Formula  Symmetry  Functional  Result
Ru2GaAlGe  I4mm  r²SCAN-L  volume of the conventional unit cell (Z = 2) 139.7 Å³
PtPbSe  R3  r2SCAN  volume of the conventional unit cell (hexagonal axes, 36 atoms) 797.8 Å³; volume per atom 22.16 Å³
Ti₂O₇C₂  P2/m  r²SCAN+rVV10  volume of the conventional unit cell 149.9 Å³; number of formula units Z 1; volume per atom 13.63 Å³
InMnAgS₃  P1  Hartree-Fock  volume of the conventional unit cell 162.9 Å³; number of atoms in the cell 6; volume per atom 27.16 Å³
Ir3Mg  Cmmm  rVV10  volume of the conventional unit cell 121.8 Å³; number of formula units Z 2; volume per atom 15.23 Å³
MgBaO₂  P4/nmm  PBEsol  volume of the conventional unit cell (8 atoms) 118.8 Å³
AgBaAs  P6₃/mmc  PBE+D3(BJ)  volume of the conventional unit cell 163.2 Å³; number of atoms in the cell 6; volume per atom 27.20 Å³
Nb₂PbBaO₆  P4/mmm  PBEsol  volume of the conventional unit cell 133.3 Å³; number of formula units Z 1